Calculated properties

r²SCAN+rVV10 run on SnGeS3 (space group P21/c) finished: cohesive energy = 3.80 eV per atom
r²SCAN run on BiVO₈Se₂ (space group P2₁/c, monoclinic) finished: cohesive energy = 4.32 eV per atom
r²SCAN run on tetragonal Pb₂CsBr₅ finished: cohesive energy = 2.96 eV per atom
r²SCAN run on B11 AgTi finished: cohesive energy = 3.83 eV per atom